1. Ba2In3PaTe6 in C2/m: r²SCAN+rVV10 formation energy relative to the convex hull 88 meV atom⁻¹, cohesive energy per atom 3.90 eV/atom, D_calc 5.86 g/cc, SOC-corrected formation energy -1.043 eV/atom
2. AgCrF4 in Cmmm: r²SCAN+U formation energy relative to the convex hull 62 meV atom⁻¹, D_calc 4.60 g/cc
3. CaMgZnF6 in P-31c: r2SCAN meta-GGA formation energy relative to the convex hull 21 meV atom⁻¹, cohesive energy per atom 4.71 eV/atom, D_calc 3.54 g/cc
4. C9H12Cl2N4 in P-1: r²SCAN+rVV10 formation energy relative to the convex hull 218 meV atom⁻¹, cohesive energy per atom 4.59 eV/atom, D_calc 1.55 g/cc
5. hambergite (Be2(BO3)(OH)): r2SCAN meta-GGA formation energy relative to the convex hull 0.0 meV atom⁻¹, cohesive energy per atom 5.97 eV/atom, D_calc 2.38 g/cc; vs experiment: density 2.36 g/cm³ (hambergite, printed as specific gravity)
6. arsenic trioxide (As2O3) in C2: r²SCAN+rVV10 formation energy relative to the convex hull 15 meV atom⁻¹, cohesive energy per atom 4.22 eV/atom, D_calc 3.98 g/cc; vs experiment: As2O3 (phase not stated): cohesive energy 4.16 eV per atom (heats of formation), density 3.86 g/cm³ (printed as specific gravity)
7. lanthanum oxysulfate (La2O2(SO4)) in I-42m: r2SCAN meta-GGA formation energy relative to the convex hull 81 meV atom⁻¹, cohesive energy per atom 5.97 eV/atom, D_calc 5.04 g/cc; vs experiment: La2O2(SO4) (C2/c): density 5.58 g/cm³ (X-ray density)
8. Rb2PbPu3O12 in R-3m: r2SCAN meta-GGA formation energy relative to the convex hull 62 meV atom⁻¹, cohesive energy per atom 4.98 eV/atom, D_calc 6.99 g/cc, SOC-corrected formation energy -2.368 eV/atom
9. trigonal rubidium hexafluorogermanate: r2SCAN meta-GGA formation energy relative to the convex hull 0.0 meV atom⁻¹, cohesive energy per atom 4.19 eV/atom, D_calc 4.23 g/cc
10. Hg3USe2Cl6 in C2/m: r²SCAN+rVV10 formation energy relative to the convex hull 56 meV atom⁻¹, cohesive energy per atom 3.00 eV/atom, D_calc 5.84 g/cc, SOC-corrected formation energy -1.206 eV/atom
11. C18H8B2N4S4 in P-1: r²SCAN+rVV10 formation energy relative to the convex hull 424 meV atom⁻¹, cohesive energy per atom 5.45 eV/atom, D_calc 1.59 g/cc
12. LuCu3Fe4O12 in Im-3: r²SCAN+U formation energy relative to the convex hull 43 meV atom⁻¹, D_calc 6.53 g/cc
13. RbLaCdO3 in P2_1/m: r2SCAN meta-GGA formation energy relative to the convex hull 88 meV atom⁻¹, cohesive energy per atom 4.59 eV/atom, D_calc 5.36 g/cc
14. trigonal lithium hexafluorozirconate: r2SCAN meta-GGA formation energy relative to the convex hull 0.0 meV atom⁻¹, cohesive energy per atom 5.26 eV/atom, D_calc 3.69 g/cc
15. CsKH4 in P1: r2SCAN meta-GGA formation energy relative to the convex hull 47 meV atom⁻¹, cohesive energy per atom 1.95 eV/atom, D_calc 2.22 g/cc
16. K3In2Sb3 in Cmcm: r²SCAN+rVV10 formation energy relative to the convex hull 21 meV atom⁻¹, cohesive energy per atom 2.56 eV/atom, D_calc 4.31 g/cc, SOC-corrected formation energy -0.505 eV/atom
17. CsNa3Sr4Cl12 in Im-3: r²SCAN+rVV10 formation energy relative to the convex hull 74 meV atom⁻¹, cohesive energy per atom 3.96 eV/atom, D_calc 2.68 g/cc
18. Ba2SrCrN4 in Pmmn: r2SCAN meta-GGA formation energy relative to the convex hull 91 meV atom⁻¹, cohesive energy per atom 4.52 eV/atom, D_calc 5.32 g/cc
19. FrIn3I8 in P-3m1: r²SCAN+rVV10 formation energy relative to the convex hull 95 meV atom⁻¹, D_calc 3.81 g/cc, SOC-corrected formation energy -0.710 eV/atom
20. NdZnSbO in P4/nmm: r2SCAN meta-GGA (remark: 4f levels left out) formation energy relative to the convex hull 0.0 meV atom⁻¹, D_calc 6.93 g/cc, SOC-corrected formation energy -1.841 eV/atom
21. Sb2PoSe2 in R3m: r²SCAN+rVV10 formation energy relative to the convex hull 6 meV atom⁻¹, cohesive energy per atom 2.89 eV/atom, D_calc 6.90 g/cc, SOC-corrected formation energy -0.182 eV/atom
22. 2H-NaTaS2: r2SCAN meta-GGA formation energy relative to the convex hull 0.0 meV atom⁻¹, cohesive energy per atom 5.11 eV/atom, D_calc 6.30 g/cc, SOC-corrected formation energy -1.365 eV/atom
23. thortveitite-type copper pyroarsenate: r²SCAN+U formation energy relative to the convex hull 15 meV atom⁻¹, D_calc 4.79 g/cc; vs experiment: Cu2As2O7 (monoclinic): density 4.67 g/cm³
24. Sr2LaGaSe5 in Cmc2_1: r²SCAN+rVV10 formation energy relative to the convex hull 48 meV atom⁻¹, cohesive energy per atom 4.63 eV/atom, D_calc 5.14 g/cc